Simulation summary

We ran TPSS on CeSb (space group Fm-3m) (remark: doubtful: the cell isn't fully relaxed) and found that its volume of the conventional unit cell is 262.5 Å³ and its number of formula units Z is 4.
We ran r2SCAN+rVV10 on CaHSeI (space group P3m1) and found that its volume of the unit cell is 116.6 Å³, its number of atoms in the cell is 4 and its volume per atom is 29.14 Å³.
We ran EAM (force field) on CoPt3Ni3 (space group Imm2) and found that its unit cell volume is 174.6 Å³ and its number of atoms in the cell is 14.
We ran r2SCAN+rVV10 on RbInBr2 (space group R-3m) and found that its volume of the conventional unit cell (hexagonal axes) is 454.2 Å³, its number of formula units Z is 3 and its volume per atom is 37.85 Å³.
When CaNi2PtAl2 (space group Cmmm) is calculated with DFT-HSE06, the unit cell volume (Z = 2) is 189.1 Å³ and the volume per atom is 15.76 Å³.
When TiNbNi2Cd2 (space group P-3m1) is calculated with DFT-r2SCAN, the unit cell volume is 92.52 Å³ and the number of formula units Z is 1.
We ran DFT-r2SCAN on SrSm3Mn4O12 (space group Pm) and found that its conventional cell volume is 227.4 Å³ and its number of atoms in the cell is 20.
We ran DFT-r2SCAN on RuSb2Te (space group P-1) and found that its unit cell volume (Z = 4) is 406.9 Å³.
We ran CHGNet 0.3.0 (machine-learned potential) on In2GaNSb2 (space group I-4m2) and found that its volume of the unit cell is 313.5 Å³ and its number of formula units Z is 2.
We ran DFT-r2SCAN on BaPt2Cu3 (space group P6/mmm) and found that its volume of the unit cell is 107.1 Å³ and its number of atoms in the cell is 6.
When Mn3Al (space group I4/mmm) is calculated with DFT-r2SCAN, the conventional cell volume is 107.2 Å³, the number of atoms in the cell is 8 and the volume per atom is 13.40 Å³.
We ran DFT-PBEsol on CaSnTe2 (space group R-3m) and found that its unit cell volume (hexagonal axes) is 380.1 Å³, its number of formula units Z is 3 and its volume per atom is 31.68 Å³.
We ran DFT-r2SCAN on HgZn4Cl6 (space group P-4m2) and found that its unit cell volume (11 atoms) is 283.1 Å³.
When NH4SF3 (space group P-1) is calculated with PBE+D3, the conventional cell volume (18 atoms) is 190.1 Å³.
We ran DFT-r2SCAN on HfZr2N (space group C2) and found that its cell volume is 288.0 Å³, its number of atoms in the cell is 16 and its volume per atom is 18.00 Å³.
We ran r2SCAN+rVV10 on FrIr2B2 (space group I4/mmm) and found that its conventional cell volume is 208.4 Å³ and its number of formula units Z is 2.